Simulation summary

We ran r2SCAN+rVV10 on orthorhombic MoO3 [Ama2] and found that its unit cell volume is 198.1 Å³ and its number of formula units Z is 4.
When trigonal Te is calculated with PBEsol, the unit cell volume is 95.73 Å³, the number of atoms in the cell is 3 and the volume per atom is 31.91 Å³.
We ran r2SCAN+D4 on cubic CdO [Fm-3m] and found that its unit cell volume (8 atoms) is 104.5 Å³ and its volume per atom is 13.07 Å³.
When orthorhombic AlPtSc [Pnma] is calculated with r2SCAN, the unit cell volume (Z = 4) is 209.6 Å³.
We ran HSE06 on tetragonal AuNaSnZn2 [I4mm] and found that its unit cell volume is 210.5 Å³ and its number of formula units Z is 2.
We ran MACE-MPA-0 (machine-learned potential) on tetragonal Cl10CoCs6Zn [I-42m] and found that its unit cell volume is 1316 Å³ and its number of formula units Z is 2.
When trigonal Ge2Ni7Si2 [P3m1] is calculated with PBEsol, the unit cell volume is 127.9 Å³ and the number of atoms in the cell is 11.
We ran PBE+D3(BJ) on MoW2S6 [Cm] and found that its unit cell volume is 311.5 Å³ and its number of atoms in the cell is 18.
We ran PW91 on orthorhombic LiMnO4P [Fdd2] (remark: not the ground state) and found that its unit cell volume is 610.1 Å³ and its number of atoms in the cell is 56.
When orthorhombic C4HfZr3 [Cmmm] is calculated with PBEsol, the unit cell volume is 201.6 Å³ and the number of atoms in the cell is 16.
We ran EAM (force field) on FePt [Pmma] and found that its unit cell volume is 50.77 Å³ and its number of formula units Z is 2.
We ran PBEsol on Nb2SnC [Cmcm] and found that its unit cell volume is 248.7 Å³ and its number of formula units Z is 4.
When CuPt-type GaInP2 is calculated with PBEsol, the unit cell volume (hexagonal axes) is 272.5 Å³, the number of formula units Z is 3 and the volume per atom is 22.71 Å³.
When Li3NbO4 [P-1] is calculated with r2SCAN+rVV10, the unit cell volume is 169.8 Å³ and the number of formula units Z is 2.
We ran r2SCANh on Ba2TaSbO6 [R3] and found that its unit cell volume (hexagonal axes, 30 atoms) is 485.7 Å³.
When Rb2CoPd2S4 [C2/m] is calculated with HSE06, the unit cell volume (18 atoms) is 447.7 Å³.
When Y3Ni4Pb4 [Immm] is calculated with HSE06, the unit cell volume (Z = 2) is 453.0 Å³.
When trigonal BiBrMn2 [P3m1] is calculated with LDA, the unit cell volume is 84.09 Å³ and the number of formula units Z is 1.
We ran r2SCAN on hexagonal BeErSi [P6_3/mmc] and found that its unit cell volume (6 atoms) is 101.6 Å³.
When tetragonal Ag2BaSn2 [I4/mmm] is calculated with optB88-vdW, the unit cell volume is 285.2 Å³, the number of formula units Z is 2 and the volume per atom is 28.52 Å³.
We ran PET-OMat-S (machine-learned potential) on trigonal Be2NbSi2Y [P-3m1] and found that its unit cell volume (Z = 1) is 89.85 Å³.
When spinel CdAl2O4 [Fd-3m] is calculated with MACE-MPA-0 (machine-learned potential), the unit cell volume (56 atoms) is 604.4 Å³ and the volume per atom is 10.79 Å³.
We ran r2SCAN on tetragonal FePd3 [P4/mmm] and found that its unit cell volume is 57.54 Å³, its number of atoms in the cell is 4 and its volume per atom is 14.39 Å³.
We ran TM on cubic LaPdPt4 [F-43m] and found that its unit cell volume (24 atoms) is 428.5 Å³.